DFT results

HgZn3O4 in Pmn21
functional: r²SCAN
Pugh's ductility index (B/G): 4.62
compressional wave velocity: 4.85 km s⁻¹
shear-wave speed c$_s$: 1.99 km s⁻¹
average sound velocity: 2.25 km s⁻¹
Θ$_D$: 285 K
minimal lattice thermal conductivity (k$_{min}$): 0.89 W/(m·K)

Dy$_3$Sc$_2$S$_7$ in C2/m
functional: r²SCAN
remark: metallic, and in good metals electrons carry most of the heat
Pugh's ductility index (B/G): 1.88
compressional wave velocity: 5.35 km s⁻¹
shear-wave speed c$_s$: 2.98 km s⁻¹
average sound velocity: 3.32 km s⁻¹
Θ$_D$: 358 K
minimal lattice thermal conductivity (k$_{min}$): 0.82 W/(m·K)

Ag2GeTeS2 in Imm2
functional: r2SCAN+rVV10
Pugh's ductility index (B/G): 4.54
compressional wave velocity: 3.69 km s⁻¹
shear-wave speed c$_s$: 1.52 km s⁻¹
average sound velocity: 1.72 km s⁻¹
Θ$_D$: 176 K
minimal lattice thermal conductivity (k$_{min}$): 0.44 W/(m·K)

Fe$_4$PdPt$_3$ in Pmmm
functional: r²SCAN
remark: metallic, and in good metals electrons carry most of the heat
Pugh's ductility index (B/G): 2.48
compressional wave velocity: 4.82 km s⁻¹
shear-wave speed c$_s$: 2.47 km s⁻¹
average sound velocity: 2.77 km s⁻¹
Θ$_D$: 343 K
minimal lattice thermal conductivity (k$_{min}$): 0.94 W/(m·K)

AgCu2SbTe4 in I-42m
functional: r2SCAN+rVV10
Pugh's ductility index (B/G): 2.98
compressional wave velocity: 3.51 km s⁻¹
shear-wave speed c$_s$: 1.69 km s⁻¹
average sound velocity: 1.90 km s⁻¹
Θ$_D$: 184 K
minimal lattice thermal conductivity (k$_{min}$): 0.41 W/(m·K)

SrSn(AsO$_4$)$_2$ in C2/m
functional: r²SCAN
Pugh's ductility index (B/G): 1.56
compressional wave velocity: 4.95 km s⁻¹
shear-wave speed c$_s$: 2.91 km s⁻¹
average sound velocity: 3.23 km s⁻¹
Θ$_D$: 396 K
minimal lattice thermal conductivity (k$_{min}$): 1.0 W/(m·K)

MgNi$_4$O$_8$ in R$\bar{3}$m
functional: r2SCAN+U
Pugh's ductility index (B/G): 1.61
compressional wave velocity: 6.74 km s⁻¹
shear-wave speed c$_s$: 3.93 km s⁻¹
average sound velocity: 4.36 km s⁻¹
Θ$_D$: 595 K
minimal lattice thermal conductivity (k$_{min}$): 1.7 W/(m·K)

WCo$_6$Al$_5$ in Cmmm
functional: r²SCAN
remark: metallic, and in good metals electrons carry most of the heat
Pugh's ductility index (B/G): 1.66
compressional wave velocity: 6.61 km s⁻¹
shear-wave speed c$_s$: 3.82 km s⁻¹
average sound velocity: 4.24 km s⁻¹
Θ$_D$: 553 K
minimal lattice thermal conductivity (k$_{min}$): 1.5 W/(m·K)

Ni(ClO$_4$)$_2$ in R$\bar{3}$
functional: r2SCAN+rVV10
Pugh's ductility index (B/G): 1.07
compressional wave velocity: 4.30 km s⁻¹
shear-wave speed c$_s$: 2.77 km s⁻¹
average sound velocity: 3.04 km s⁻¹
Θ$_D$: 393 K
minimal lattice thermal conductivity (k$_{min}$): 1.0 W/(m·K)

Ca$_4$AgAl$_3$ in Pmm2
functional: r²SCAN
remark: metallic, and in good metals electrons carry most of the heat
Pugh's ductility index (B/G): 1.73
compressional wave velocity: 4.86 km s⁻¹
shear-wave speed c$_s$: 2.78 km s⁻¹
average sound velocity: 3.09 km s⁻¹
Θ$_D$: 304 K
minimal lattice thermal conductivity (k$_{min}$): 0.63 W/(m·K)

Mg3Rh4Sb in R-3m
functional: r²SCAN
remark: metallic, and in good metals electrons carry most of the heat
Pugh's ductility index (B/G): 1.74
compressional wave velocity: 5.58 km s⁻¹
shear-wave speed c$_s$: 3.18 km s⁻¹
average sound velocity: 3.54 km s⁻¹
Θ$_D$: 426 K
minimal lattice thermal conductivity (k$_{min}$): 1.1 W/(m·K)

Cu$_2$ZnAsS$_4$ in I$\bar{4}$2m
functional: r²SCAN
remark: metallic, and in good metals electrons carry most of the heat
Pugh's ductility index (B/G): 4.88
compressional wave velocity: 4.77 km s⁻¹
shear-wave speed c$_s$: 1.91 km s⁻¹
average sound velocity: 2.17 km s⁻¹
Θ$_D$: 241 K
minimal lattice thermal conductivity (k$_{min}$): 0.66 W/(m·K)

PtCuAu$_6$ in P4/mmm
functional: r²SCAN
remark: metallic, and in good metals electrons carry most of the heat
Pugh's ductility index (B/G): 6.72
compressional wave velocity: 3.33 km s⁻¹
shear-wave speed c$_s$: 1.17 km s⁻¹
average sound velocity: 1.33 km s⁻¹
Θ$_D$: 156 K
minimal lattice thermal conductivity (k$_{min}$): 0.49 W/(m·K)

TaCoRuCu in Pmmm
functional: r²SCAN
remark: metallic, and in good metals electrons carry most of the heat
Pugh's ductility index (B/G): 2.20
compressional wave velocity: 5.37 km s⁻¹
shear-wave speed c$_s$: 2.85 km s⁻¹
average sound velocity: 3.19 km s⁻¹
Θ$_D$: 401 K
minimal lattice thermal conductivity (k$_{min}$): 1.1 W/(m·K)

BaCa$_2$In$_6$O$_{12}$ in P$\bar{6}$
functional: r²SCAN
Pugh's ductility index (B/G): 2.24
compressional wave velocity: 6.01 km s⁻¹
shear-wave speed c$_s$: 3.18 km s⁻¹
average sound velocity: 3.56 km s⁻¹
Θ$_D$: 448 K
minimal lattice thermal conductivity (k$_{min}$): 1.2 W/(m·K)

La$_3$Cu$_2$ in I4/mmm
functional: r²SCAN
remark: metallic, and in good metals electrons carry most of the heat
Pugh's ductility index (B/G): 2.02
compressional wave velocity: 3.19 km s⁻¹
shear-wave speed c$_s$: 1.74 km s⁻¹
average sound velocity: 1.94 km s⁻¹
Θ$_D$: 193 K
minimal lattice thermal conductivity (k$_{min}$): 0.41 W/(m·K)

SrCa2F6 in I4/mmm
functional: r²SCAN
Pugh's ductility index (B/G): 2.10
compressional wave velocity: 6.14 km s⁻¹
shear-wave speed c$_s$: 3.31 km s⁻¹
average sound velocity: 3.70 km s⁻¹
Θ$_D$: 454 K
minimal lattice thermal conductivity (k$_{min}$): 1.2 W/(m·K)

AuSn4As2 in P-1
functional: r2SCAN+rVV10
remark: metallic, and in good metals electrons carry most of the heat
Pugh's ductility index (B/G): 3.51
compressional wave velocity: 3.24 km s⁻¹
shear-wave speed c$_s$: 1.47 km s⁻¹
average sound velocity: 1.66 km s⁻¹
Θ$_D$: 168 K
minimal lattice thermal conductivity (k$_{min}$): 0.40 W/(m·K)

BiTeSe in C2/m
functional: r2SCAN+rVV10
Pugh's ductility index (B/G): 2.13
compressional wave velocity: 2.58 km s⁻¹
shear-wave speed c$_s$: 1.39 km s⁻¹
average sound velocity: 1.55 km s⁻¹
Θ$_D$: 147 K
minimal lattice thermal conductivity (k$_{min}$): 0.30 W/(m·K)

ZrTe$_2$ in R$\bar{3}$m
functional: r2SCAN+rVV10
remark: metallic, and in good metals electrons carry most of the heat
Pugh's ductility index (B/G): 1.97
compressional wave velocity: 2.66 km s⁻¹
shear-wave speed c$_s$: 1.46 km s⁻¹
average sound velocity: 1.63 km s⁻¹
Θ$_D$: 153 K
minimal lattice thermal conductivity (k$_{min}$): 0.31 W/(m·K)

VWB2 in Amm2
functional: r²SCAN
remark: metallic, and in good metals electrons carry most of the heat
Pugh's ductility index (B/G): 1.40
compressional wave velocity: 7.61 km s⁻¹
shear-wave speed c$_s$: 4.60 km s⁻¹
average sound velocity: 5.09 km s⁻¹
Θ$_D$: 711 K
minimal lattice thermal conductivity (k$_{min}$): 2.1 W/(m·K)

MgCdTeSe in I212121
functional: r2SCAN+rVV10
Pugh's ductility index (B/G): 3.17
compressional wave velocity: 3.71 km s⁻¹
shear-wave speed c$_s$: 1.75 km s⁻¹
average sound velocity: 1.97 km s⁻¹
Θ$_D$: 188 K
minimal lattice thermal conductivity (k$_{min}$): 0.41 W/(m·K)

Ca(NH$_2$SO$_3$)$_2$·4H$_2$O in C2/c
functional: r2SCAN+rVV10
Pugh's ductility index (B/G): 2.29
compressional wave velocity: 5.03 km s⁻¹
shear-wave speed c$_s$: 2.64 km s⁻¹
average sound velocity: 2.95 km s⁻¹
Θ$_D$: 423 K
minimal lattice thermal conductivity (k$_{min}$): 1.3 W/(m·K)

TiPtCu2 in P21/m
functional: r²SCAN
remark: metallic, and in good metals electrons carry most of the heat
Pugh's ductility index (B/G): 2.80
compressional wave velocity: 4.77 km s⁻¹
shear-wave speed c$_s$: 2.35 km s⁻¹
average sound velocity: 2.63 km s⁻¹
Θ$_D$: 329 K
minimal lattice thermal conductivity (k$_{min}$): 0.92 W/(m·K)

HgCd4O5 in C2/m
functional: r²SCAN
Pugh's ductility index (B/G): 3.76
compressional wave velocity: 4.64 km s⁻¹
shear-wave speed c$_s$: 2.06 km s⁻¹
average sound velocity: 2.32 km s⁻¹
Θ$_D$: 292 K
minimal lattice thermal conductivity (k$_{min}$): 0.87 W/(m·K)

Hf$_3$Fe$_8$Sn in R3m
functional: r²SCAN
remark: metallic, and in good metals electrons carry most of the heat
Pugh's ductility index (B/G): 1.79
compressional wave velocity: 5.09 km s⁻¹
shear-wave speed c$_s$: 2.88 km s⁻¹
average sound velocity: 3.20 km s⁻¹
Θ$_D$: 391 K
minimal lattice thermal conductivity (k$_{min}$): 1.0 W/(m·K)

BaCuCo$_2$F$_8$ in P$\bar{1}$
functional: r2SCAN+U
Pugh's ductility index (B/G): 2.12
compressional wave velocity: 3.93 km s⁻¹
shear-wave speed c$_s$: 2.11 km s⁻¹
average sound velocity: 2.36 km s⁻¹
Θ$_D$: 288 K
minimal lattice thermal conductivity (k$_{min}$): 0.76 W/(m·K)

PdIrTe$_3$ in Cmc2$_1$
functional: r²SCAN
remark: metallic, and in good metals electrons carry most of the heat
Pugh's ductility index (B/G): 2.85
compressional wave velocity: 4.00 km s⁻¹
shear-wave speed c$_s$: 1.96 km s⁻¹
average sound velocity: 2.20 km s⁻¹
Θ$_D$: 229 K
minimal lattice thermal conductivity (k$_{min}$): 0.54 W/(m·K)

Mg$_2$AgGa$_2$ in P4/mbm
functional: r²SCAN
remark: metallic, and in good metals electrons carry most of the heat
Pugh's ductility index (B/G): 2.41
compressional wave velocity: 4.40 km s⁻¹
shear-wave speed c$_s$: 2.27 km s⁻¹
average sound velocity: 2.55 km s⁻¹
Θ$_D$: 285 K
minimal lattice thermal conductivity (k$_{min}$): 0.70 W/(m·K)

NbRh3In2 in P4/mmm
functional: r²SCAN
remark: metallic, and in good metals electrons carry most of the heat
Pugh's ductility index (B/G): 2.51
compressional wave velocity: 5.16 km s⁻¹
shear-wave speed c$_s$: 2.63 km s⁻¹
average sound velocity: 2.95 km s⁻¹
Θ$_D$: 347 K
minimal lattice thermal conductivity (k$_{min}$): 0.91 W/(m·K)

BaRhBN in P4/nmm
functional: r²SCAN
remark: metallic, and in good metals electrons carry most of the heat
Pugh's ductility index (B/G): 2.67
compressional wave velocity: 4.71 km s⁻¹
shear-wave speed c$_s$: 2.35 km s⁻¹
average sound velocity: 2.64 km s⁻¹
Θ$_D$: 313 K
minimal lattice thermal conductivity (k$_{min}$): 0.83 W/(m·K)

Sb2OSeS in C2/m
functional: r2SCAN+rVV10
Pugh's ductility index (B/G): 1.47
compressional wave velocity: 3.27 km s⁻¹
shear-wave speed c$_s$: 1.95 km s⁻¹
average sound velocity: 2.16 km s⁻¹
Θ$_D$: 226 K
minimal lattice thermal conductivity (k$_{min}$): 0.50 W/(m·K)